Calculated properties

Within DFT-r2SCAN, La₄ZrN₅ [I4, no. 79] is found to have an energy of formation of -1.60 eV per atom.
HgW₆O₁₈ [P6, no. 168] was studied in DFT-r2SCAN, where its energy of formation equals -2.20 eV per atom.
CaPd5AlGa [I4mm] was studied in AM05 (remark: doubtful: it includes the strain energy of another functional's geometry), where its energy of formation equals -0.72 eV per atom.
Cu₈Be₁₅Ga₈SnTe₃₂ [P-4, no. 81] was studied in HSEsol, where its energy of formation equals -0.40 eV per atom.